Q: What does GGA-PBEsol give for Co₃Ag₂Ni in C2/m, no. 12?
A: The unit cell volume (Z = 2) is 151.0 Å³.

Task: estimate the r²SCAN result for BaCu₄As₂ in Cmmm, no. 65.
Answer: unit cell volume 258.4 Å³ and number of atoms in the cell 14

Q: What does GGA-PBEsol give for AsAlN₂ in P3m1, no. 156?
A: The unit cell volume (4 atoms) is 54.71 Å³ and the volume per atom is 13.68 Å³.

Q: What does r²SCAN give for SrCuAs₂O₇ in P2₁/c, no. 14?
A: The unit cell volume (44 atoms) is 596.2 Å³ and the volume per atom is 13.55 Å³.

Q: What does r2SCAN+rVV10+SOC give for Rb5AgAs2 in R-3m?
A: The unit cell volume (hexagonal axes, Z = 3) is 844.5 Å³.

Q: What does MACE-MPA-0 (machine-learned potential) give for RbHgBiBr₆ in P312, no. 149?
A: The unit cell volume is 379.7 Å³, the number of formula units Z is 1 and the volume per atom is 42.19 Å³.

Q: What does GGA-PBE give for HfTaZr₂Si₄ in Pmmm, no. 47?
A: The unit cell volume is 139.7 Å³ and the number of atoms in the cell is 8.

Q: What does r2SCAN+rVV10 give for Ni2CuIn in I4/mmm?
A: The unit cell volume (8 atoms) is 102.0 Å³ and the volume per atom is 12.75 Å³.

Q: What does r²SCAN give for Mg₄IrIn₃ in P4/mmm, no. 123?
A: The unit cell volume is 164.5 Å³ and the number of atoms in the cell is 8.

Task: estimate the PBE+D3(BJ) result for CuSnO₂ in P4mm, no. 99.
Answer: unit cell volume (4 atoms) 60.21 Å³

Task: estimate the r²SCAN result for Ta₄PdSi in P4/mcc, no. 124.
Answer: unit cell volume 199.6 Å³ and number of formula units Z 2

Q: What does r2SCAN+rVV10 give for Ag₂MgTe₂ in P3̄m1, no. 164?
A: The unit cell volume is 124.1 Å³ and the number of atoms in the cell is 5.

Q: What does GGA-PBEsol give for Ni₇Si in Fm3̄m, no. 225?
A: The unit cell volume (Z = 4) is 331.8 Å³ and the volume per atom is 10.37 Å³.

Task: estimate the HSE06 result for c-boron nitride.
Answer: unit cell volume 46.48 Å³ and number of atoms in the cell 8

Task: estimate the r²SCAN result for InGa4P4Sb in Imm2.
Answer: unit cell volume 454.9 Å³ and number of formula units Z 2

Q: What does HSEsol give for dizirconium carbide in P3̄m1, no. 164?
A: The unit cell volume (Z = 1) is 50.91 Å³ and the volume per atom is 16.97 Å³.